First-principles data

formula; symmetry; functional; net spin moment [μ_B/atom]
TlPuSn2Cl8; P-1; r²SCAN+rVV10; 0.42
potassium copper indium fluoride K3Cu2InF9; C2/m; DFT-r2SCAN; 0.07
beryllium sulfide BeS; Cc; DFT-r2SCAN; 0.00
BaFeSi; Cmcm; r²SCAN+rVV10; 0.00